[r²SCAN] La2Zn5Sn [Cmcm, #63]: elastic constant (C44) = 33.5 GPa, elastic constant (C55) = 53.9 GPa, elastic constant (C66) = 35.6 GPa
[r²SCAN+rVV10] Sr2BiAlTe5 [Cmc2_1, #36]: elastic constant (C11) = 74.1 GPa, elastic constant (C12) = 19.8 GPa, elastic constant (C13) = 28.2 GPa, elastic constant (C22) = 50.1 GPa, elastic constant (C23) = 27.3 GPa, elastic constant (C33) = 50.5 GPa
[r²SCAN] plutonium(III) oxysulfide [P-3m1, #164]: elastic constant (C11) = 162 GPa, elastic constant (C12) = 84.3 GPa, elastic constant (C13) = 67.5 GPa, elastic constant (C33) = 174 GPa, elastic constant (C44) = 69.0 GPa, elastic constant (C14) = -4.4 GPa
[r²SCAN] double perovskite Sr2InNbO6 [P2_1/c, #14]: elastic constant (C11) = 256 GPa, elastic constant (C12) = 115 GPa, elastic constant (C13) = 112 GPa, elastic constant (C22) = 252 GPa, elastic constant (C23) = 100 GPa, elastic constant (C33) = 265 GPa
[r²SCAN] Zr3Ni4Ge4 [Immm, #71]: elastic constant (C11) = 292 GPa, elastic constant (C12) = 118 GPa, elastic constant (C13) = 97.7 GPa, elastic constant (C22) = 269 GPa, elastic constant (C23) = 95.7 GPa, elastic constant (C33) = 318 GPa
[r²SCAN+rVV10] MnPdTe4 [C2/m, #12]: elastic constant (C11) = 53.2 GPa, elastic constant (C12) = 37.1 GPa, elastic constant (C13) = 35.8 GPa, elastic constant (C22) = 98.7 GPa, elastic constant (C23) = 26.3 GPa, elastic constant (C33) = 104 GPa
[r²SCAN] HfZrGe4 [Amm2]: elastic constant (C44) = 75.8 GPa, elastic constant (C55) = 78.5 GPa, elastic constant (C66) = 106 GPa
[r²SCAN] ThCr2Si2-type LaCo2Si2: elastic constant (C11) = 228 GPa, elastic constant (C12) = 49.8 GPa, elastic constant (C13) = 79.7 GPa, elastic constant (C33) = 131 GPa, elastic constant (C44) = 97.2 GPa, elastic constant (C66) = 82.7 GPa
[r²SCAN] MgCr2Pd8 [C2/m, #12]: elastic constant (C11) = 249 GPa, elastic constant (C12) = 130 GPa, elastic constant (C13) = 86.9 GPa, elastic constant (C22) = 206 GPa, elastic constant (C23) = 129 GPa, elastic constant (C33) = 247 GPa
[r²SCAN] Hf4Mn3Ru [P4/mmm]: elastic constant (C11) = 304 GPa, elastic constant (C12) = 64.6 GPa, elastic constant (C13) = 89.0 GPa, elastic constant (C33) = 218 GPa, elastic constant (C44) = 64.7 GPa, elastic constant (C66) = 61.3 GPa
[r²SCAN+rVV10] Sr2LaInSe4 [P2/m, #10]: elastic constant (C44) = 33.7 GPa, elastic constant (C55) = 34.4 GPa, elastic constant (C66) = 23.8 GPa, elastic constant (C15) = -17.2 GPa, elastic constant (C25) = 11.9 GPa, elastic constant (C35) = -0.2 GPa
[r²SCAN] Nb8Al [Fmmm]: elastic constant (C44) = 53.4 GPa, elastic constant (C55) = 40.5 GPa, elastic constant (C66) = 50.6 GPa
[r²SCAN+rVV10] tungsten(IV) sulfide [P-6m2, #187] (remark: elastically unstable): elastic constant (C11) = 234 GPa, elastic constant (C12) = 52.3 GPa, elastic constant (C13) = 4.7 GPa, elastic constant (C33) = 35.4 GPa, elastic constant (C44) = -7.7 GPa
[r²SCAN+U] Co2Pd2O7 [Fd-3m, #227]: elastic constant (C11) = 329 GPa, elastic constant (C12) = 105 GPa, elastic constant (C44) = 65.5 GPa
[r²SCAN+U] Ca2MnTa2O8 [C2/c, #15]: elastic constant (C11) = 152 GPa, elastic constant (C12) = 85.9 GPa, elastic constant (C13) = 75.8 GPa, elastic constant (C22) = 158 GPa, elastic constant (C23) = 112 GPa, elastic constant (C33) = 251 GPa
[r²SCAN+rVV10] Sr2Se3 [C2/c]: elastic constant (C44) = 20.8 GPa, elastic constant (C55) = 35.2 GPa, elastic constant (C66) = 18.7 GPa, elastic constant (C15) = -14.4 GPa, elastic constant (C25) = -7.4 GPa, elastic constant (C35) = 8.0 GPa